First-principles data

r²SCAN with HSE06 band edges gives a Li-on-Si antisite (Li_{Si}) in LiSi2N3 in Cmc21, No. 36 (in the growth environment that most promotes this defect) a formation energy for E_F in the middle of the band gap of 2.55 eV.
DFT (r2SCAN) gives a-W-Ni-P-B (25 at.% Ni, 25 at.% P and 17 at.% B, balance W) (remark: a learned potential made the glass; not converged) a Seebeck coefficient α (T = 300 K) of -1.6 μV K⁻¹.
r²SCAN+rVV10 gives CaAgTaS4 in Cmcm, No. 63 an average electron effective mass of 1.60 mₑ.
r²SCAN+rVV10 gives Cs2PaNpSe4 in P2/m, No. 10 a Pa-projected spin moment magnitude from a calculation with spin-orbit coupling of 1.17 μ_B and a Np-projected spin moment magnitude from a calculation with spin-orbit coupling of 3.66 μ_B.
hybrid DFT (HSE06) predicts that a neutral Sr vacancy (V_{Sr}) in Ruddlesden-Popper SrGd2Al2O7 (48 atoms per supercell) (remark: doubtful: the k-points may have missed a band edge, or a crossing of bands) has a calculated maximum gap around the Fermi energy of 5.049 eV.
r²SCAN+rVV10 gives LaAsTe in Pnma, No. 62 a percent change in lattice parameter a per 1% change in volume of 0.31, a percent change in lattice parameter b per 1% change in volume of 0.31 and a linear strain along c (%) per 1% increase in volume of 0.38.
PET-MAD-S 1.6 (machine-learned potential) gives Ti2PBi in P63/mmc a single-crystal elastic constant C44 of 93.01 GPa, a ν_VRH of 0.234, a polycrystalline longitudinal sound velocity of 5.189 km/s, a transverse elastic wave velocity in the polycrystal of 3.059 km/s and a Θ_D (elastic) of 380.6 K.
DFT (r2SCAN) predicts that AgCuSe in C2/m, No. 12 has a 4d-projected local density of states at the Fermi level per eV per silver atom of 0.013, a 3d-projected local density of states at the Fermi level per eV per copper atom of 0.031 and a 4p-projected local density of states at the Fermi level per eV per selenium atom of 0.063.